DFT results

Calculations on hexagonal Sb2Te (space group P-3m1) (start: r²SCAN) with G0W0 from r2SCAN yield a G0W0 electron lifetime at 2 eV of 12.9 fs, a G0W0 electron inelastic mean free path at 2 eV of 9.9 nm, an inelastic lifetime τ of 2 eV holes in the G0W0 approximation of 19.2 fs, a G0W0 hole inelastic mean free path at 2 eV of 14.4 nm and a G0W0 electron inelastic mean free path at 5 eV of 1.9 nm.
With G0W0 from r2SCAN, we obtain for Ti6Sb2O (space group P-3m1, trigonal) (start: r²SCAN) a G0W0 electron lifetime at 2 eV of 3.8 fs, a G0W0 electron inelastic mean free path at 2 eV of 0.6 nm, an inelastic lifetime τ of 2 eV holes in the G0W0 approximation of 2.9 fs, a G0W0 hole inelastic mean free path at 2 eV of 0.4 nm and a G0W0 electron inelastic mean free path at 5 eV of 0.4 nm.
Calculations on LiHfSe2 (space group P-3m1) with G0W0 from r2SCAN yield a G0W0 electron lifetime at 2 eV of 2.1 fs, a G0W0 electron inelastic mean free path at 2 eV of 1.2 nm, a G0W0 electron inelastic mean free path at 5 eV of 1.0 nm, an inelastic lifetime τ of 2 eV holes in the G0W0 approximation of 18.2 fs and a G0W0 hole inelastic mean free path at 2 eV of 8.5 nm.
With G0W0 from r2SCAN, we obtain for Li3Ag2 (space group P4/mmm) a G0W0 electron lifetime at 2 eV of 4.5 fs, a G0W0 electron inelastic mean free path at 2 eV of 5.0 nm, a G0W0 electron inelastic mean free path at 5 eV of 1.05 nm, an inelastic lifetime τ of 2 eV holes in the G0W0 approximation of 4.3 fs and a G0W0 hole inelastic mean free path at 2 eV of 4.1 nm.
With G0W0 from r2SCAN, we obtain for Ag2Mg2Li (space group Cmcm, orthorhombic) a G0W0 electron lifetime at 2 eV of 9.3 fs, a G0W0 electron inelastic mean free path at 2 eV of 7.9 nm, a G0W0 electron inelastic mean free path at 5 eV of 2.05 nm, an inelastic lifetime τ of 2 eV holes in the G0W0 approximation of 5.5 fs and a G0W0 hole inelastic mean free path at 2 eV of 5.2 nm.